1. Hf2Ni2Bi [P4/mbm]: r²SCAN energy above hull 67 meV/atom, cohesive energy 5.23 eV/atom, states at Fermi level 0.34 per eV per atom, unenhanced Sommerfeld coefficient 4.00 mJ/(mol K²), density 13 g/cm³, formation energy with spin-orbit coupling -0.343 eV/atom
2. Ca3Au2Sn [P4/mmm]: r²SCAN energy above hull 35 meV/atom, cohesive energy 3.51 eV/atom, states at Fermi level 0.44 per eV per atom, unenhanced Sommerfeld coefficient 6.30 mJ/(mol K²), density 7.03 g/cm³, formation energy with spin-orbit coupling -0.786 eV/atom
3. YCuZn2 [Cmcm]: r²SCAN energy above hull 24 meV/atom, cohesive energy 3.09 eV/atom, states at Fermi level 0.48 per eV per atom, unenhanced Sommerfeld coefficient 4.52 mJ/(mol K²), density 6.82 g/cm³
4. orthorhombic NiGe: r²SCAN energy above hull 0.0 meV/atom, cohesive energy 4.53 eV/atom, states at Fermi level 0.28 per eV per atom, unenhanced Sommerfeld coefficient 1.34 mJ/(mol K²), density 8.21 g/cm³
5. PdPt2Bi4 [C2/m]: r2SCAN+rVV10 energy above hull 16 meV/atom, cohesive energy 4.11 eV/atom, states at Fermi level 0.47 per eV per atom, unenhanced Sommerfeld coefficient 7.77 mJ/(mol K²), density 12.91 g/cm³, formation energy with spin-orbit coupling -0.191 eV/atom
6. La4Ag2In5 [P2/m]: r²SCAN energy above hull 114 meV/atom, cohesive energy 3.54 eV/atom, states at Fermi level 0.79 per eV per atom, unenhanced Sommerfeld coefficient 20.5 mJ/(mol K²), density 7.25 g/cm³
7. BiSn4Te5 [I4/m]: r2SCAN+rVV10 energy above hull 52 meV/atom, cohesive energy 3.11 eV/atom, states at Fermi level 0.47 per eV per atom, unenhanced Sommerfeld coefficient 11.1 mJ/(mol K²), density 6.87 g/cm³, formation energy with spin-orbit coupling -0.224 eV/atom
8. Mo3Mn [Pm-3n]: r²SCAN energy above hull 64 meV/atom, cohesive energy 4.97 eV/atom, states at Fermi level 0.91 per eV per atom, unenhanced Sommerfeld coefficient 8.60 mJ/(mol K²), density 9.49 g/cm³
9. CrPd6Ga [P4/mmm]: r²SCAN energy above hull 29 meV/atom, cohesive energy 4.17 eV/atom, states at Fermi level 0.96 per eV per atom, unenhanced Sommerfeld coefficient 18.08 mJ/(mol K²), density 10.76 g/cm³
10. ScMn2Pd5 [I4/mmm]: r²SCAN energy above hull 23 meV/atom, cohesive energy 4.56 eV/atom, states at Fermi level 0.34 per eV per atom, unenhanced Sommerfeld coefficient 6.48 mJ/(mol K²), density 9.34 g/cm³
11. CaPd6Sb [P4/mmm]: r²SCAN energy above hull 35 meV/atom, cohesive energy 4.12 eV/atom, states at Fermi level 0.40 per eV per atom, unenhanced Sommerfeld coefficient 7.60 mJ/(mol K²), density 9.98 g/cm³, formation energy with spin-orbit coupling -0.461 eV/atom
12. NiSnPoO [P4/nmm]: r2SCAN+rVV10 energy above hull 275 meV/atom, cohesive energy 3.97 eV/atom, states at Fermi level 0.32 per eV per atom, unenhanced Sommerfeld coefficient 3.00 mJ/(mol K²), density 7.16 g/cm³, formation energy with spin-orbit coupling -0.519 eV/atom
13. CrMnPtZn [F-43m]: r²SCAN energy above hull 34 meV/atom, cohesive energy 3.87 eV/atom, states at Fermi level 0.49 per eV per atom, unenhanced Sommerfeld coefficient 4.60 mJ/(mol K²), density 10.72 g/cm³, formation energy with spin-orbit coupling -0.394 eV/atom
14. Mg2PdPt6 [P42/mnm]: r²SCAN energy above hull 49 meV/atom, cohesive energy 5.13 eV/atom, states at Fermi level 0.52 per eV per atom, unenhanced Sommerfeld coefficient 10.98 mJ/(mol K²), density 15.99 g/cm³, formation energy with spin-orbit coupling -0.486 eV/atom
15. V3B2 [P4/mbm]: r²SCAN energy above hull 0.0 meV/atom, cohesive energy 6.08 eV/atom, states at Fermi level 0.31 per eV per atom, unenhanced Sommerfeld coefficient 3.65 mJ/(mol K²), density 5.93 g/cm³; vs lab value: density = 5.75 g/cm³ (tetragonal, theoretical density)
16. Sc3Pt3CuGe2 [P-62m]: r²SCAN energy above hull 22 meV/atom, cohesive energy 5.57 eV/atom, states at Fermi level 0.43 per eV per atom, unenhanced Sommerfeld coefficient 9.18 mJ/(mol K²), density 10.31 g/cm³, formation energy with spin-orbit coupling -1.028 eV/atom
17. RhPtCuSn [F-43m]: r²SCAN energy above hull 53 meV/atom, cohesive energy 4.90 eV/atom, states at Fermi level 0.67 per eV per atom, unenhanced Sommerfeld coefficient 6.36 mJ/(mol K²), density 13.22 g/cm³, formation energy with spin-orbit coupling -0.312 eV/atom
18. Ti3CuC [Pm-3m]: r²SCAN energy above hull 86 meV/atom, cohesive energy 5.54 eV/atom, states at Fermi level 0.44 per eV per atom, unenhanced Sommerfeld coefficient 5.20 mJ/(mol K²), density 5.20 g/cm³
19. Ba6PtAu2Zn [R3]: r²SCAN energy above hull 53 meV/atom, cohesive energy 3.16 eV/atom, states at Fermi level 0.64 per eV per atom, unenhanced Sommerfeld coefficient 15.0 mJ/(mol K²), density 5.59 g/cm³, formation energy with spin-orbit coupling -0.515 eV/atom
20. Sc3RuPt2Ga3 [P-62m]: r²SCAN energy above hull 0.0 meV/atom, cohesive energy 5.25 eV/atom, states at Fermi level 0.54 per eV per atom, unenhanced Sommerfeld coefficient 11.43 mJ/(mol K²), density 9.13 g/cm³, formation energy with spin-orbit coupling -0.994 eV/atom
21. PrMo2Si2C [P4/mmm]: r²SCAN energy above hull 0.0 meV/atom, states at Fermi level 0.46 per eV per atom, unenhanced Sommerfeld coefficient 6.48 mJ/(mol K²), density 6.86 g/cm³
22. Ba2MgRh2 [Immm]: r²SCAN energy above hull 65 meV/atom, cohesive energy 3.59 eV/atom, states at Fermi level 0.34 per eV per atom, unenhanced Sommerfeld coefficient 4.00 mJ/(mol K²), density 6.47 g/cm³
23. Ag5Te4 [P-1]: r²SCAN energy above hull 104 meV/atom, cohesive energy 2.58 eV/atom, states at Fermi level 0.30 per eV per atom, unenhanced Sommerfeld coefficient 6.39 mJ/(mol K²), density 7.88 g/cm³, formation energy with spin-orbit coupling 0.024 eV/atom
24. CsCdMn2Br8 [P-3]: r2SCAN+U+rVV10 energy above hull 103 meV/atom, states at Fermi level 0.70 per eV per atom, unenhanced Sommerfeld coefficient 19.9 mJ/(mol K²), density 4.38 g/cm³
25. Ba3CrNb2O9 [P-3m1]: r2SCAN+U energy above hull 7 meV/atom, states at Fermi level 0.15 per eV per atom, unenhanced Sommerfeld coefficient 5.4 mJ/(mol K²), density 6.60 g/cm³
26. HfTe4 [P4/mcc]: r2SCAN+rVV10 energy above hull 20 meV/atom, cohesive energy 3.92 eV/atom, states at Fermi level 0.20 per eV per atom, unenhanced Sommerfeld coefficient 2.30 mJ/(mol K²), density 7.31 g/cm³, formation energy with spin-orbit coupling -0.575 eV/atom
27. Ca2Ni3PdAs4 [P-4m2]: r²SCAN energy above hull 10 meV/atom, cohesive energy 4.11 eV/atom, states at Fermi level 0.52 per eV per atom, unenhanced Sommerfeld coefficient 12.2 mJ/(mol K²), density 6.53 g/cm³
28. ZrAuGe [Pnma]: r²SCAN energy above hull 38 meV/atom, cohesive energy 4.94 eV/atom, states at Fermi level 0.40 per eV per atom, unenhanced Sommerfeld coefficient 2.85 mJ/(mol K²), density 10.97 g/cm³, formation energy with spin-orbit coupling -0.629 eV/atom
29. Rh2Bi3 [P63/mmc]: r²SCAN energy above hull 99 meV/atom, cohesive energy 3.66 eV/atom, states at Fermi level 0.55 per eV per atom, unenhanced Sommerfeld coefficient 6.45 mJ/(mol K²), density 11.82 g/cm³, formation energy with spin-orbit coupling -0.046 eV/atom
30. Pt12Si5 [I4/m]: r²SCAN energy above hull 122 meV/atom, cohesive energy 5.96 eV/atom, states at Fermi level 0.35 per eV per atom, unenhanced Sommerfeld coefficient 14.3 mJ/(mol K²), density 16.42 g/cm³, formation energy with spin-orbit coupling -0.538 eV/atom; vs lab value: density = 16.11 g/cm³ (β, Ni12P5 type)
31. Cu6GaSn [Pmm2]: r²SCAN energy above hull 32 meV/atom, cohesive energy 3.71 eV/atom, states at Fermi level 0.28 per eV per atom, unenhanced Sommerfeld coefficient 5.28 mJ/(mol K²), density 9.03 g/cm³, formation energy with spin-orbit coupling -0.024 eV/atom
32. Y6Ru5Cu [Cmmm]: r²SCAN energy above hull 15 meV/atom, cohesive energy 5.32 eV/atom, states at Fermi level 0.51 per eV per atom, unenhanced Sommerfeld coefficient 14.5 mJ/(mol K²), density 7.75 g/cm³